DFT results

NaBaAgHfSe₄ [I-4] by SevenNet-0 (machine-learned potential) => formation energy from the elements -1.22 eV atom⁻¹
LaScOSe₂ [P4/nmm] by DFT (r2SCAN) => formation energy from the elements -2.67 eV atom⁻¹
BiMg₃Al₅Te₉ [P1] by DFT (r2SCAN) => formation energy from the elements -0.64 eV atom⁻¹
AuAlSe₂ [P4₂/m] by DFT (LDA) => formation energy from the elements -0.46 eV atom⁻¹
ordered Hf₀.₇₅Zr₀.₂₅P [P3m1] by DFT (r2SCAN) => formation energy from the elements -1.47 eV atom⁻¹
Rb₂BaNpTe₄ [P2/m] by r2SCAN+rVV10 => formation energy from the elements -1.44 eV atom⁻¹
TaNbCrMoC2 [P3m1], 1 + 1 superlattice by DFT-PBEsol => formation energy from the elements -0.34 eV atom⁻¹
In2SeBr3Cl [Fmm2] by MACE-MPA-0 (machine-learned potential) => formation energy from the elements -0.61 eV atom⁻¹
CaYSi2 [Amm2] by DFT (r2SCAN) => formation energy from the elements -0.71 eV atom⁻¹
CdIn₂F₄ [I4/mmm] by r2SCAN+rVV10 => formation energy from the elements -2.17 eV atom⁻¹
Cr₂PtPdNi₂ [P4/mmm] by DFT-PBEsol (remark: not the ground state; doubtful) => formation energy from the elements 0.04 eV atom⁻¹
YSc₂Au₃Sb₄ [I-42d] by r2SCAN+rVV10 => formation energy from the elements -0.76 eV atom⁻¹